Computed values

| crystal | symmetry | method | birefringence | refractive index | experiment |
|---|---|---|---|---|---|
| orthorhombic RbBF4 | Pnma | HSE06, of the electrons alone, at long wavelengths | 0.002 | 1.325 | refractive index = 1.333 (at 589 nm) |
| CaAl2Si6O16 | P1 | r²SCAN, of the electrons alone, at long wavelengths | 0.021 | 1.520 | - |